Calculated properties

1. RbGeON (Pca21): r2SCAN shifted to the HSE06 gap direct absorption edge (α = 1 μm⁻¹) 4.71 eV, calculated energy difference ΔE (absorption onset minus band gap) 0.42 eV, direct absorption edge (α = 10 μm⁻¹) 5.25 eV, α_direct at λ = 589 nm 0.00 per μm, photovoltaic efficiency limit of a 0.5 μm film from direct optical transitions 0.0 %
2. orthorhombic Ba3Pd3Sn (Cmcm, orthorhombic): r2SCAN meta-GGA calculated band-gap energy 0.00 eV
3. rhombohedral SrZrPI (R3m, rhombohedral): DFT (PBEsol) (remark: doubtful: the average over energy may be far from the value at the Fermi level itself, and can even change the other way) density of states N(E) averaged over approximately E_F ± 0.4 eV 0.572 states/eV per atom
4. orthorhombic ScZrNO2 (I212121, orthorhombic), at 8 GPa: WC calculated lowest direct bandgap 2.507 eV
5. monoclinic Hf(SeO3)2 (P21/c, monoclinic): r2SCAN meta-GGA α_e 3.91, E_b (electron polaron) 214 meV, effective mass of the electron polaron 2.8 m_e, α_h 5.79, effective LO phonon energy ħω_LO 52 meV
6. orthorhombic ScZnSn (Pnma, orthorhombic): r2SCAN meta-GGA density of states N(E) averaged over approximately E_F ± 0.4 eV 0.496 states/eV per atom
7. cubic ScTa3C4 (Pm-3m, cubic): r2SCAN, with independent particles imaginary part of the film's refractive index at 193 nm 2.12, index of refraction of the film at 193 nm 1.99, film thickness required to reach an optical density of 3 at 193 nm 50 nm
8. monoclinic BaLa2F8 (C2/m, monoclinic): r2SCAN meta-GGA principal component of the electric field gradient at the barium site -27.6 ×10²¹ V/m², electric field gradient asymmetry η at the barium nucleus 0.15, abs(C_Q) for Ba 157 MHz, max. NQR freq. (Ba) 78.9 MHz, principal component of the electric field gradient at the lanthanum site -7.40 ×10²¹ V/m², electric field gradient asymmetry η at the lanthanum nucleus 0.03
9. trigonal K2Pb2Ge2O7 (P-3, trigonal): r2SCAN shifted to the HSE06 gap direct absorption edge (α = 1 μm⁻¹) 4.38 eV, calculated energy difference ΔE (absorption onset minus band gap) 0.25 eV, direct absorption edge (α = 10 μm⁻¹) 4.58 eV, α_direct at λ = 589 nm 0.00 per μm, photovoltaic efficiency limit of a 0.5 μm film from direct optical transitions 0.0 %
10. orthorhombic Rb2PdTeSe (Imm2, orthorhombic): DFT (PBEsol) static k value 10.8
11. monoclinic CuScF5 (C2/c, monoclinic): r2SCAN+U average Bader charge of Cu 1.48 e, average Bader charge of Sc 2.27 e, average Bader charge of F -0.75 e
12. rhombohedral Li2CoSn3O8 (R-3m, rhombohedral): HSE06 hybrid DFT largest unsigned sphere-projected magnetic moment among cobalt sites 2.64 μ_B
13. trigonal Er2H2I3Cl (P3m1, trigonal): r2SCAN+rVV10 electron mass m* in the basal (ab) plane 1.3 m_e, electron effective mass along c 0.81 m_e
14. monoclinic Fe2Ta2O7 (C2/m, monoclinic): r2SCAN+U relative change in magnetic moment per unit volumetric strain, (dM/M)/(dV/V) 0.05, K 84.7 GPa
15. orthorhombic Y4Pd3Si (Pmm2, orthorhombic): r2SCAN meta-GGA occupation n_4d per Y atom 1.9, occupied Y 4d band centre relative to E_F -2.25 eV, occupation n_4d per Pd atom 9.3, occupied Pd 4d band centre relative to E_F -3.54 eV, occupation n_3p per Si atom 3.2, occupied Si 3p band centre relative to E_F -2.28 eV
16. ZrSnTe4 (Cmc21), +2.25% uniaxial strain along [010], other dimensions held: rev-vdW-DF2 strain energy per atom 1.219 meV per atom, uniaxial stress (tension positive) 0.547 GPa
17. Y5SbP4 (R-3m): PBEsol+SOC (1/ρ)(dρ/dT) at 300 K 0.38 % per K, electrical resistivity at 77 K 4.5 μΩ·cm, ρ_wire (8 nm, 300 K, best of three axes) 55 μΩ·cm, electronic mean free path λ at T = 300 K weighted by contribution to the current 15 nm, Drude relaxation time at 300 K 24 fs, Wiedemann–Franz estimate of κ_e at T = 300 K 22 W/(m·K)
18. monoclinic MgCdO2 (Cm, monoclinic), O-site vacancy, site 2a at 0.31 0 0.46: r2SCAN with HSE06 band edges (remark: further charges may be stable) emission FWHM at 300 K for hole capture in charge state 0 0.46 eV
19. mullite-type Bi2Fe4O9: r2SCAN+U and PBEsol+U static k value 17.8 [experimental value: static permittivity 10 (ceramic, combustion-synthesised)]
20. monoclinic La6Ru2Au (C2/m, monoclinic), 99Ru Mössbauer spectrum: r2SCAN meta-GGA Ru IS vs. Ru metal -0.06 mm/s, Ru quadrupole coupling constant 1.20 mm/s, principal component of the electric field gradient at the ruthenium site 15.5 ×10²¹ V/m², electric field gradient asymmetry η at the ruthenium nucleus 0.36
21. rhombohedral NaRh3GeO8 (R-3m, rhombohedral): r2SCAN meta-GGA average volume per atom 13.0 Å³/atom
22. junction between β-Ga1.5Al0.5O3 and β-Al1.5In0.25Ga0.25O3, strained to β-Al1.25In0.5Ga0.25O3 (−201): a dielectric-dependent hybrid+SOC (remark: this method failed a lab check: barrier for holes) valence band offset (β-Ga1.5Al0.5O3 relative to β-Al1.5In0.25Ga0.25O3) 0.202 eV
23. AmCl3·6H2O (P2/c): r2SCAN+rVV10 O–H nearest-neighbor distance 0.97 Å, H–Cl nearest-neighbor distance 2.15 Å, Am–O nearest-neighbor distance 2.43 Å
24. monoclinic Li3ErY2Se6 (C2/m, monoclinic): HSE06 hybrid DFT (remark: 4f levels left out) calculated minimum vertical gap between the valence and conduction bands 2.99 eV
25. cubic AgTi4Se8 (F-43m, cubic): r2SCAN meta-GGA ΔE_f -1.15 eV/atom
26. tetragonal Sc2RhPt3Si4 (P-4m2, tetragonal): r2SCAN meta-GGA mean interband ε″ (800–2500 nm) 20
27. monoclinic Mn3Fe3Sn2 (Pm, monoclinic): DFT (PBEsol) density of states N(E) averaged over approximately E_F ± 0.4 eV 0.882 states/eV per atom, near-E_F spin polarization 15.68 %, highest spin moment of any atom 2.015 μ_B, mixing enthalpy with respect to P63/mmc Mn3Sn and P63/mmc Fe3Sn -7.726 meV per atom
28. Al4C2.625Si0.375 (R-3m, rhombohedral), random substitutional alloy: r2SCAN meta-GGA (remark: The cell didn't keep the structure that is given, since its atoms lie 0.31 Å (rms) from their sites, so its values are those of a distorted form) average volume per atom 12.5 Å³/atom
29. monoclinic Pb2FeMoO6 (C2/m, monoclinic): r2SCAN+U theoretical density 8.70 g cm⁻³, signed distance to the hull of all other phases (positive above) 58 meV per atom
30. trigonal RbAg2FeV2O8 (P-3, trigonal): r2SCAN+U Rb RMS displacement per axis at 0 K 0.050 Å, Ag RMS displacement per axis at 0 K 0.047 Å, Fe RMS displacement per axis at 0 K 0.041 Å, V RMS displacement per axis at 0 K 0.039 Å, O RMS displacement per axis at 0 K 0.063 Å
31. Ca2Au3Ga (Fmmm): r2SCAN meta-GGA Drude plasma energy ħΩ_p 4.99 eV, root mean square (RMS) electron velocity on the Fermi surface 6.68 ×10⁵ m/s, ρ_0 × λ 15.1 ×10⁻¹⁶ Ω m², minimum plasma energy ħω_p 4.93 eV, maximum Drude plasma frequency 5.05 eV, product of resistivity and electron mean free path along the most favourable axis 13.8 ×10⁻¹⁶ Ω m²
32. orthorhombic CaMg2Te3 (Pnma, orthorhombic): r2SCAN meta-GGA ΔE_f -1.28 eV/atom